Br$_3$F [Cmc2$_1$, No. 36] | SevenNet-0+D3(BJ) (machine-learned potential) | unit-cell volume (Z = 4): 446.4 Å³
Cd$_6$SSe$_2$Te$_3$ [Pm, No. 6] | DFT-PBEsol | unit-cell volume: 365.2 Å³ | number of formula units Z: 1 | volume per atom: 30.44 Å³
NbAuAl$_2$ [P4/mmm, No. 123] | DFT-r2SCAN | unit-cell volume: 64.38 Å³ | number of atoms in the cell: 4
Ca2MgRh2 [Immm] | BEEF-vdW | unit-cell volume (10 atoms): 221.6 Å³
KScS$_2$ [P-3m1, No. 164] | PET-OMAD-S+D3(BJ) (machine-learned potential) | unit-cell volume: 86.18 Å³ | number of formula units Z: 1
CsLi$_2$BrCl$_2$ [Immm, No. 71] | r2SCAN+rVV10 | unit-cell volume: 304.7 Å³ | number of atoms in the cell: 12 | volume per atom: 25.39 Å³
Na3SF [Pnma] | DFT-r2SCAN | unit-cell volume (Z = 4): 346.0 Å³
CaCu5-type LaCo$_5$ | DFT-PBE | unit-cell volume (Z = 1): 87.24 Å³